First-principles data

Co2Pt2NiAl (#99); DFT-PBEsol (remark: without LO-TO splitting); top zone-centre optical mode: 331 cm⁻¹
RbKBr2F2 (#63), biaxial ε∥ = -1.5%, (100) plane; DFT-r2SCAN (remark: without LO-TO splitting); top zone-centre optical mode: 309 cm⁻¹
MgAg2SnSe4 (#82); DFT-r2SCAN (remark: without LO-TO splitting); top zone-centre optical mode: 277 cm⁻¹
Tl2SrPbBr6 (#146); DFT-r2SCAN (remark: without LO-TO splitting); top zone-centre optical mode: 146 cm⁻¹